Simulation summary

We ran r2SCAN on BaZn3Ga [I4mm] and found that its volume of the conventional unit cell (Z = 2) is 219.1 Å³ and its volume per atom is 21.91 Å³. When MgYNi2Si2 [P-3m1] is calculated with PBEsol, the cell volume V is 91.93 Å³ and the number of atoms in the cell is 6. We ran PET-MAD-S 1.6 (machine-learned potential) on Zr2Pt3 [I4/mmm] and found that its cell volume V (10 atoms) is 181.5 Å³. We ran SCAN+rVV10 on Mo4S2TeSe5 [Pm] and found that its volume of the unit cell is 247.1 Å³ and its number of atoms in the cell is 12. We ran rev-vdW-DF2 on AuPS2 [Pm] and found that its unit cell volume is 87.72 Å³ and its number of atoms in the cell is 4. When Na2NiAlO4 [P2/m] is calculated with r²SCAN+U, the volume of the conventional unit cell is 76.96 Å³ and the number of formula units Z is 1. We ran r²SCAN+rVV10 on C7H7ClN2 [Cc] and found that its cell volume is 682.0 Å³ and its number of atoms in the cell is 68. We ran r²SCAN+rVV10 on CuPt-ordered InAlP2 [R3m] and found that its volume of the conventional unit cell (hexagonal axes) is 273.7 Å³, its number of formula units Z is 3 and its volume per atom is 22.81 Å³. We ran r2SCAN on Ag3Pt3O8 [P41212] and found that its unit cell volume is 740.3 Å³ and its number of formula units Z is 4. We ran MACE-MPA-0 (machine-learned potential) on Fe3Co2Pd7 [P-4m2] and found that its unit cell volume is 169.3 Å³ and its number of atoms in the cell is 12. When HfZrCN [P4/mmm] is calculated with PBE, the unit cell volume (Z = 1) is 49.45 Å³. When Ir3WO8 [Immm] is calculated with r²SCAN+rVV10, the unit cell volume is 258.6 Å³, the number of formula units Z is 2 and the volume per atom is 10.78 Å³. We ran PET-OMat-S (machine-learned potential) on Cu2Sn2P3Sb [C2] and found that its unit cell volume is 375.4 Å³ and its number of formula units Z is 2. We ran HSE06 on CdHg3Se3Te [R3m] and found that its volume of the unit cell (hexagonal axes) is 740.1 Å³ and its number of atoms in the cell is 24. We ran PET-OMat-S (machine-learned potential) on SrRu2SiP [I4mm] and found that its unit-cell volume (Z = 2) is 182.3 Å³. We ran PBE on InCrF4 [P-43m] and found that its unit-cell volume is 130.7 Å³ and its number of formula units Z is 1.